Calculated properties

- Bi1 Ga2 Ir4 Nb4 Sb1 in No. 82: HSE06 conventional cell volume (24 atoms) 456.1 Å³
- C2 Ca1 Ni1 O6 in No. 148: r2SCAN+U conventional cell volume (hexagonal axes, 30 atoms) 315.6 Å³
- FeGeO<sub>3</sub> (iron metagermanate) in No. 2: r²SCAN conventional cell volume (10 atoms) 100.0 Å³, volume per atom 10.00 Å³
- B2 Be1 Co5 Ti2 in No. 127: r²SCAN conventional cell volume 197.4 Å³, number of formula units Z 2